Calculated properties

diindium pentatelluride (In$_{2}$Te$_{5}$) (C2/m) | r²SCAN+rVV10 | unit cell volume (Z = 2): 485.4 Å³
rock-salt ZnS (Fm-3m) | HSE06 | unit cell volume (Z = 4): 130.6 Å³
metanatrolite (Na2Al2Si3O10) (C2) | r2SCAN | unit cell volume: 848.6 Å³ | number of atoms in the cell: 68
BaPt2As (Fddd) | OFR2 | unit cell volume (Z = 8): 873.0 Å³ | volume per atom: 27.28 Å³
Co2Pt5Ni3 (C2/m) | r2SCAN | unit cell volume (20 atoms): 264.7 Å³ | volume per atom: 13.24 Å³
TiOs2Si (Fm-3m) | HISS | unit cell volume (16 atoms): 211.8 Å³
ZrNbC (R3m) | r2SCAN | unit cell volume (hexagonal axes, 9 atoms): 140.4 Å³
ordered Ta$_{0.75}$Nb$_{0.25}$C (P4/mmm) | PET-OMat-S (machine-learned potential) | unit cell volume: 90.22 Å³ | number of atoms in the cell: 8